Mg5ZnO6 in P-3m1 by r²SCAN -> density 4.18 g/cm³, energy above competing phases 17 meV/atom, cohesive energy 4.99 eV/atom
PdCu5 in P-6m2 by PBE -> density 9.27 g/cm³, energy above competing phases 58 meV/atom, cohesive energy 3.56 eV/atom, states at Fermi level 0.38 per eV per atom
Li2NiGa3 in P-3m1 by r²SCAN -> density 5.95 g/cm³, energy above competing phases 96 meV/atom, cohesive energy 3.01 eV/atom, states at Fermi level 0.33 per eV per atom
LiMoF6 in P-1 by r2SCAN+U -> density 3.53 g/cm³, energy above competing phases -26 meV/atom
Cs4SnF6 in Cm by r2SCAN+rVV10 -> density 4.78 g/cm³, cohesive energy 3.91 eV/atom
Y3SbSe6 in Pm by r2SCAN+D4 -> density 4.88 g/cm³, energy above competing phases 36 meV/atom
PtGeTe2Br2 in P3m1 by r2SCAN+rVV10 -> density 6.62 g/cm³, energy above competing phases 47 meV/atom, cohesive energy 3.49 eV/atom
La2BiI2 in P-3m1 by r²SCAN -> density 5.87 g/cm³, energy above competing phases -24 meV/atom, cohesive energy 4.08 eV/atom, states at Fermi level 0.40 per eV per atom
Rb2KYF6 in P21/c by r²SCAN -> density 3.47 g/cm³, energy above competing phases 5 meV/atom, cohesive energy 4.75 eV/atom
Cs2AgCrS4 in I-4 by PBE -> density 3.75 g/cm³, cohesive energy 3.30 eV/atom, states at Fermi level 0.57 per eV per atom
Ga2GeSe in I-42d by r²SCAN -> density 5.09 g/cm³, energy above competing phases -6 meV/atom, cohesive energy 3.37 eV/atom
GdPd2Ga3 in P6/mmm by r²SCAN -> density 9.19 g/cm³, cohesive energy 4.22 eV/atom, states at Fermi level 0.35 per eV per atom